{"formula": "SrZn2Al2", "sg": "I4/mmm", "xc": "r2SCAN", "unit cell volume (Z = 2) [Å³]": 203.4}
{"formula": "InBP2", "sg": "R3m", "xc": "LDA", "unit-cell volume (hexagonal axes, 12 atoms) [Å³]": 209.2, "volume per atom [Å³]": 17.43}
{"formula": "Ba2HfNbO6", "sg": "P4/mmm", "xc": "r2SCAN", "volume of the unit cell (10 atoms) [Å³]": 141.9}
{"formula": "cubic CsPbCl3", "sg": "Pm-3m", "xc": "PBEsol", "conventional cell volume [Å³]": 177.3, "number of atoms in the cell": 5}
{"formula": "Hf2IrAl8", "sg": "P4/mmm", "xc": "PBEsol+D3(BJ)-ATM", "cell volume [Å³]": 178.8, "number of atoms in the cell": 11}
{"formula": "Ca2YZn3", "sg": "P4/mmm", "xc": "PET-MAD-S 1.6 (machine-learned potential)", "unit cell volume (Z = 1) [Å³]": 142.6}
{"formula": "ZrNiGe", "sg": "P4/nmm", "xc": "PBEsol", "volume of the conventional unit cell (6 atoms) [Å³]": 92.65}
{"formula": "Mn3FePt4", "sg": "P4/mmm", "xc": "HISS", "remark": "not the ground state", "unit-cell volume (Z = 1) [Å³]": 121.1, "volume per atom [Å³]": 15.14}
{"formula": "CsBaBr3", "sg": "I4/mcm", "xc": "SevenNet-0+D3(BJ) (machine-learned potential)", "unit cell volume [Å³]": 906.4, "number of atoms in the cell": 20}
{"formula": "NaCl-type SrTe", "xc": "PET-OMat-S (machine-learned potential)", "volume of the unit cell (8 atoms) [Å³]": 304.3, "volume per atom [Å³]": 38.04}
{"formula": "Co2PtAl3", "sg": "P4/mmm", "xc": "SevenNet-l3i5 (machine-learned potential)", "unit cell volume [Å³]": 75.35, "number of atoms in the cell": 6}
{"formula": "RhPb", "sg": "P6/mmm", "xc": "r2SCAN", "unit cell volume (6 atoms) [Å³]": 125.8}
{"formula": "Pd4AuAs", "sg": "C2/m", "xc": "r2SCAN", "unit cell volume [Å³]": 376.3, "number of formula units Z": 4}
{"formula": "CsKH2", "sg": "R3m", "xc": "r2SCAN", "volume of the unit cell (hexagonal axes) [Å³]": 322.6, "number of formula units Z": 3}
{"formula": "ZnAl", "sg": "R-3m", "xc": "r2SCAN", "cell volume (hexagonal axes) [Å³]": 182.9, "number of formula units Z": 6}
{"formula": "U2NiSb4", "sg": "P-4m2", "xc": "r2SCAN+rVV10", "unit cell volume (Z = 1) [Å³]": 172.4}
{"formula": "LiBaH3", "sg": "Pm-3m", "xc": "r2SCAN", "volume of the unit cell [Å³]": 63.95, "number of atoms in the cell": 5, "volume per atom [Å³]": 12.79}
{"formula": "high-temperature V3O5", "sg": "C2/c", "xc": "CHGNet 0.3.0 (machine-learned potential)", "cell volume V (Z = 4) [Å³]": 346.1}
{"formula": "CsRbF2", "sg": "Fm-3m", "xc": "r2SCAN+rVV10", "unit cell volume [Å³]": 337.3, "number of atoms in the cell": 16}
{"formula": "Ca2MnGe2", "sg": "Cmcm", "xc": "r2SCAN", "unit cell volume (20 atoms) [Å³]": 453.6, "volume per atom [Å³]": 22.68}
{"formula": "Tb9Sb5O5", "sg": "P4/n", "xc": "r2SCAN", "volume of the unit cell [Å³]": 867.2, "number of atoms in the cell": 38}
{"formula": "Ag2CuAl4", "sg": "Imm2", "xc": "PBEsol", "unit cell volume [Å³]": 215.6, "number of atoms in the cell": 14}
{"formula": "NbSn13", "sg": "P4/m", "xc": "r2SCAN", "unit cell volume (14 atoms) [Å³]": 386.4}
{"formula": "YNiP", "sg": "P-6m2", "xc": "r2SCAN", "conventional cell volume (Z = 3) [Å³]": 151.6}